Calculated properties

According to DFT-r2SCAN, La5PtSe4 (space group I4/mmm) has a root mean square Fermi speed of 0.42 ×10⁶ m/s, a coupling weighted logarithmic mean phonon energy of 7.2 meV, a coupling weighted root mean square phonon energy of 9.8 meV, a lambda times mean square phonon energy of 48 meV², a phonon energy below which half of lambda lies of 7.2 meV and a highest phonon energy of 22 meV.
At the DFT-PBEsol level, Pd7P3 (space group No. 148) shows a root mean square Fermi speed of 0.37 ×10⁶ m/s, a coupling weighted logarithmic mean phonon energy of 9.8 meV, a coupling weighted root mean square phonon energy of 16 meV, a lambda times mean square phonon energy of 130 meV², a phonon energy below which half of lambda lies of 9.1 meV and a highest phonon energy of 52 meV.
At the DFT-r2SCAN level, Sc3Si5 (space group Fdd2) shows a root mean square Fermi speed of 0.45 ×10⁶ m/s, a coupling weighted logarithmic mean phonon energy of 24 meV, a coupling weighted root mean square phonon energy of 30 meV, a lambda times mean square phonon energy of 320 meV², a phonon energy below which half of lambda lies of 25 meV and a highest phonon energy of 53 meV.